Simulation summary

At the r2SCAN level, CdSnGeZnSe4 in Pm, monoclinic shows a unit-cell volume of 213.3 Å³ and a number of atoms in the cell of 8.

According to HSE06, Na11LiNb4O15(O2) in Cm, monoclinic has a unit-cell volume (66 atoms) of 807.2 Å³.

According to optPBE-vdW, scandium titanium indium nitride (Sc5TiIn2N2) in I4/mmm, tetragonal has a unit-cell volume of 347.5 Å³, a number of atoms in the cell of 20 and a volume per atom of 17.37 Å³.

According to r2SCAN+U, tusionite (MnSn(BO3)2) has a unit-cell volume (hexagonal axes, Z = 3) of 303.9 Å³.

According to r2SCAN, intermetallic Ti2Rh in Fd-3m, cubic has a unit-cell volume (Z = 8) of 362.3 Å³.

According to HSE06, tantalum tin selenide (TaSnSe2) in P-6m2, hexagonal has a unit-cell volume of 93.59 Å³, a number of formula units Z of 1 and a volume per atom of 23.40 Å³.

According to PBE+U, sodium vanadium nickel oxide (NaV3Ni2O8) in Cm, monoclinic has a unit-cell volume (28 atoms) of 315.8 Å³ and a volume per atom of 11.28 Å³.

According to PBEsol, LaScO3 (lanthanum scandate) in Imma, orthorhombic has a unit-cell volume of 261.1 Å³ and a number of atoms in the cell of 20.

At the SevenNet-l3i5 (machine-learned potential) level, titanium cobalt arsenide (TiCoAs) in Pnma, orthorhombic shows a unit-cell volume (12 atoms) of 163.9 Å³.

At the PBEsol level, wurtzite BeS in P63mc shows a unit-cell volume of 56.79 Å³, a number of formula units Z of 2 and a volume per atom of 14.20 Å³.

At the PBEsol level, CuAl2-type dimolybdenum boride shows a unit-cell volume of 143.1 Å³, a number of formula units Z of 4 and a volume per atom of 11.92 Å³.

At the PBE level, NiSi (nickel monosilicide) in Cmmm, orthorhombic shows a unit-cell volume (4 atoms) of 45.95 Å³ and a volume per atom of 11.49 Å³.

At the MACE-MPA-0+D3(BJ) (machine-learned potential) level, YScH2ClI3 in P3m1, trigonal shows a unit-cell volume (Z = 2) of 365.8 Å³.

According to r2SCAN, epsilon-Cu3Sn in Pmmn, orthorhombic has a unit-cell volume of 112.2 Å³ and a number of atoms in the cell of 8.

At the r2SCAN+U level, NiFe3O5F in P2_1, monoclinic shows a unit-cell volume (40 atoms) of 410.8 Å³.

At the HSE06+D3(BJ) level, WO2 (tungsten dioxide) in R3m, rhombohedral shows a unit-cell volume (hexagonal axes, Z = 3) of 99.03 Å³.

At the LDA level, zirconium copper arsenide (Zr2CuAs4) in P-4m2, tetragonal shows a unit-cell volume (Z = 1) of 123.3 Å³ and a volume per atom of 17.62 Å³.

At the r2SCAN+rVV10 level, AsS5Cl in P1 shows a unit-cell volume (Z = 1) of 181.2 Å³ and a volume per atom of 25.89 Å³.

According to PBE+U, intermetallic GdCu4Ga8 in Fmmm, orthorhombic has a unit-cell volume of 835.1 Å³, a number of formula units Z of 4 and a volume per atom of 16.06 Å³.

At the r2SCAN level, Y6GeAs2S3 in C2/m shows a unit-cell volume of 556.1 Å³ and a number of formula units Z of 2.

According to r2SCAN, calcium zinc rhodium oxide (Ca2ZnRhO6) in C2/m, monoclinic has a unit-cell volume of 229.8 Å³, a number of atoms in the cell of 20 and a volume per atom of 11.49 Å³.

According to r2SCAN, Ni4BeBH2 in I422 has a unit-cell volume (16 atoms) of 116.6 Å³.

According to PBEsol, barium indium antimonide (BaIn4Sb2) in C2/m, monoclinic has a unit-cell volume (Z = 2) of 420.3 Å³.

According to PBEsol, manganese iridium silicide (MnIrSi2) in C2/m, monoclinic has a unit-cell volume of 94.77 Å³ and a number of formula units Z of 2.